## monoclinic Cu2CdGeTeS3 [Cm]
derived from AMSET without the carriers' screening of phonons (r²SCAN's bands fitted to HSE06's, with spin-orbit coupling), and from the phonons' Boltzmann equation (r²SCAN+rVV10) results
figure of merit zT at 600 K and optimal hole doping, with κ_l scaled from its 300 K value: 0.577

## orthorhombic AgInSnS4 [Imma]
derived from AMSET without the carriers' screening of phonons (r²SCAN's bands fitted to HSE06's, with spin-orbit coupling), and from the phonons' Boltzmann equation (r²SCAN) results
figure of merit zT at 600 K and optimal hole doping, with κ_l scaled from its 300 K value: 0.594

## monoclinic ordered Ta0.5Nb0.5O2 [C2/m]
derived from AMSET without the carriers' screening of phonons (r²SCAN's bands fitted to HSE06's, with spin-orbit coupling), and from the phonons' Boltzmann equation (r²SCAN) results
figure of merit zT at 600 K and optimal hole doping, with κ_l scaled from its 300 K value: 0.0357